Calculated properties

Au2BaSi2 in No. 139; r²SCAN; states at the Fermi level per eV per atom of its element (Ba 5d) 0.41; states at the Fermi level per eV per atom of its element (Au 5d) 0.11; states at the Fermi level per eV per atom of its element (Si 3p) 0.41
Bi4La5Sb in No. 87; r²SCAN+rVV10; states at the Fermi level per eV per atom of its element (La 5d) 0.068; states at the Fermi level per eV per atom of its element (La 4f) 0.018; states at the Fermi level per eV per atom of its element (Bi 6s) 0.00; states at the Fermi level per eV per atom of its element (Bi 6p) 0.060; states at the Fermi level per eV per atom of its element (Sb 5s) 0.00; states at the Fermi level per eV per atom of its element (Sb 5p) 0.049